NiCu₂Au₂ [C2/m]
functional: r2SCAN
principal EFG component V_zz at the Ni site: -1.58 ×10²¹ V/m²
η of the EFG at Ni: 0.95
unsigned quadrupole coupling constant (QCC) of Ni: 6.19 MHz
highest nuclear quadrupole resonance frequency of nickel: 3.53 MHz
principal EFG component V_zz at the Cu site: -0.65 ×10²¹ V/m²
η of the EFG at Cu: 0.95

Zr₆Ir₇Ga₁₆ [Fm3̄m]
functional: r2SCAN
unscreened Drude plasma energy: 2.40 eV
solar absorptance α_s (opaque): 47 %
VLT (10 nm film): 19 %
absorptive part ε_2 of the interband dielectric function averaged from 800 to 2500 nm: 28

cubic CaTe(100)/cubic YNiSb(100)
functional: r²SCAN+rVV10 with HSE06 band edges
VBO (CaTe − YNiSb): -1.47 eV
CBO (CaTe − YNiSb): 0.149 eV

OsBr5 [P-1]
functional: r²SCAN+rVV10
volume per atom: 28.4 Å3/atom